At the r2SCAN+rVV10 shifted to the HSE06 gap level, tetragonal Na2BaTiSe4 in No. 121 shows a RI (long-wavelength limit) of 2.28, an optical dielectric constant of 5.20, a refractive index at 589 nm of 2.47, a static electronic birefringence of 0.010, a birefringence Δn at 589 nm of 0.007 and a direct absorption edge (α = 1 μm⁻¹) of 2.70 eV.
At the r2SCAN shifted to the HSE06 gap level, NaBaTiNbO6 in F-43m shows a RI (long-wavelength limit) of 2.26, an optical dielectric constant of 5.09, a refractive index at 589 nm of 2.36, an Abbe number (νd) of 15, a direct absorption edge (α = 1 μm⁻¹) of 3.51 eV and a theoretical blueshift of the absorption onset from the bandgap of 0.45 eV.
At the r2SCAN+U shifted to the HSE06 gap level, triclinic LaTi11O20 in No. 2 shows a RI (long-wavelength limit) of 2.67, an optical dielectric constant of 7.14, a refractive index at 589 nm of 2.15, a static electronic birefringence of 0.328, a birefringence Δn at 589 nm of 0.573 and a direct absorption edge (α = 1 μm⁻¹) of 1.31 eV.
At the r2SCAN shifted to the HSE06 gap level, rhombohedral Ba9Y2Si6O24 in No. 148 shows a RI (long-wavelength limit) of 1.77, an optical dielectric constant of 3.14, a refractive index at 589 nm of 1.79, a static electronic birefringence of 0.020, a birefringence Δn at 589 nm of 0.021 and an Abbe number (νd) of 53.
According to r2SCAN+rVV10 shifted to the HSE06 gap, monoclinic CuVO(SeO3)2 in No. 14 has a RI (long-wavelength limit) of 2.01, an optical dielectric constant of 4.03, a refractive index at 589 nm of 2.10, a static electronic birefringence of 0.257, a birefringence Δn at 589 nm of 0.382 and an Abbe number (νd) of 8.1.
At the r2SCAN+rVV10 shifted to the HSE06 gap level, monoclinic Sr6TeSe2S3 in No. 12 shows a RI (long-wavelength limit) of 2.17, an optical dielectric constant of 4.71, a refractive index at 589 nm of 2.28, a static electronic birefringence of 0.004, a birefringence Δn at 589 nm of 0.007 and an Abbe number (νd) of 14.
At the r2SCAN+rVV10 shifted to the HSE06 gap level, monoclinic Na2Ca3PaSe6 in No. 12 shows a RI (long-wavelength limit) of 2.21, an optical dielectric constant of 4.89, a refractive index at 589 nm of 2.31, a static electronic birefringence of 0.037, a birefringence Δn at 589 nm of 0.049 and a direct absorption edge (α = 1 μm⁻¹) of 2.39 eV.
According to r2SCAN+rVV10 shifted to the HSE06 gap, hexagonal MoTeS in No. 186 has a RI (long-wavelength limit) of 3.79, an optical dielectric constant of 14.4, a refractive index at 589 nm of 5.00, a static electronic birefringence of 0.840, a birefringence Δn at 589 nm of 1.594 and a direct absorption edge (α = 1 μm⁻¹) of 1.79 eV.
According to r2SCAN shifted to the HSE06 gap, monoclinic K3Pu2TiS6 in No. 12 has a RI (long-wavelength limit) of 2.35, an optical dielectric constant of 5.53, a refractive index at 589 nm of 3.01, a static electronic birefringence of 0.401, a birefringence Δn at 589 nm of 1.253 and a direct absorption edge (α = 1 μm⁻¹) of 2.03 eV.
At the r2SCAN+U shifted to the HSE06 gap level, monoclinic Ni2PdF8 in No. 12 shows a RI (long-wavelength limit) of 1.88, an optical dielectric constant of 3.52, a refractive index at 589 nm of 1.98, a static electronic birefringence of 0.187, a birefringence Δn at 589 nm of 0.249 and an Abbe number (νd) of 9.2.
According to r2SCAN+rVV10 shifted to the HSE06 gap, orthorhombic Rb5YO4 in No. 59 has a RI (long-wavelength limit) of 1.70, an optical dielectric constant of 2.87, a refractive index at 589 nm of 1.73, a static electronic birefringence of 0.020, a birefringence Δn at 589 nm of 0.024 and an Abbe number (νd) of 25.
At the r2SCAN+rVV10 shifted to the HSE06 gap level, C7H10CuF6NS2 in C2/c shows a RI (long-wavelength limit) of 1.77, an optical dielectric constant of 3.15, a refractive index at 589 nm of 1.84, a static electronic birefringence of 0.370, a birefringence Δn at 589 nm of 0.469 and an Abbe number (νd) of 13.
According to r2SCAN+rVV10 shifted to the HSE06 gap, trigonal RbLiSeCl6 in No. 149 has a RI (long-wavelength limit) of 1.99, an optical dielectric constant of 3.96, a refractive index at 589 nm of 2.10, a static electronic birefringence of 0.024, a birefringence Δn at 589 nm of 0.037 and an Abbe number (νd) of 11.
According to r2SCAN shifted to the HSE06 gap, RbLiFeSe2 in I-4m2 has a RI (long-wavelength limit) of 2.07, an optical dielectric constant of 4.30, a refractive index at 589 nm of 2.17, a static electronic birefringence of 0.100, a birefringence Δn at 589 nm of 0.133 and an Abbe number (νd) of 11.
According to r2SCAN+U shifted to the HSE06 gap, monoclinic Co2Nb2O7 in No. 12 has a RI (long-wavelength limit) of 2.05, an optical dielectric constant of 4.22, a refractive index at 589 nm of 2.11, a static electronic birefringence of 0.083, a birefringence Δn at 589 nm of 0.090 and an Abbe number (νd) of 25.
According to r2SCAN+rVV10 shifted to the HSE06 gap, Cs3Na2Cl5 in Immm has a RI (long-wavelength limit) of 1.63, an optical dielectric constant of 2.66, a refractive index at 589 nm of 1.65, a static electronic birefringence of 0.002, a birefringence Δn at 589 nm of 0.003 and an Abbe number (νd) of 49.